When K3Sc(BO3)2 [P-3m1] is calculated with r2SCAN0, the volume of the conventional unit cell is 164.9 Å³ and the number of atoms in the cell is 12.

When ordered GaSb0.25As0.75 [P-43m] is calculated with DFT-PBE, the unit cell volume is 202.5 Å³ and the number of atoms in the cell is 8.

We ran DFT-PBEsol on Pd2InAs [Pmn21] and found that its volume of the conventional unit cell is 139.3 Å³ and its number of atoms in the cell is 8.

When BaGa4O7 [Pmn21] is calculated with SevenNet-l3i5 (machine-learned potential), the volume of the unit cell is 362.3 Å³, the number of atoms in the cell is 24 and the volume per atom is 15.10 Å³.

When Nb2Ru3 [I4/mmm] is calculated with DFT-PBEsol, the volume of the unit cell is 152.9 Å³ and the number of formula units Z is 2.

When In3Ga3Al2As8 [P3m1] is calculated with GFN1-xTB (tight binding), the volume of the unit cell is 386.2 Å³ and the number of formula units Z is 1.

When Ta2WO6 [C2/m] is calculated with DFT (r2SCAN), the cell volume (Z = 2) is 202.0 Å³.

When Fe2CoPd [Pmma] is calculated with PET-OMat-S (machine-learned potential), the unit cell volume is 203.6 Å³ and the number of atoms in the cell is 16.

When Li3AuCl4 [R3m] is calculated with PET-MAD-S 1.6+D3(BJ) (machine-learned potential), the cell volume (hexagonal axes, Z = 3) is 502.2 Å³.

When Zr4PdPtNi2Si4 [Pm] is calculated with DFT (r2SCAN), the cell volume is 210.5 Å³ and the number of formula units Z is 1.

We ran DFT (r2SCAN) on Pb5SnS5Se [P3m1] and found that its volume of the conventional unit cell is 321.1 Å³ and its number of formula units Z is 1.

We ran PBE+U on TiSi3O8 [P3m1] and found that its cell volume V (12 atoms) is 233.2 Å³.

We ran r2SCAN+rVV10 on GeNbO4 [C2/m] and found that its cell volume is 251.0 Å³ and its number of formula units Z is 4.

We ran GFN1-xTB (tight binding) on WMoSe4 [Pmmn] and found that its unit-cell volume is 232.0 Å³ and its number of formula units Z is 2.

When Cu2InGaO4 [P-6m2] is calculated with r2SCAN+D4, the unit cell volume is 194.5 Å³ and the number of formula units Z is 2.

We ran vdW-DF3-opt1 on Pt5InP [P4/mmm] and found that its unit-cell volume is 109.9 Å³, its number of formula units Z is 1 and its volume per atom is 15.71 Å³.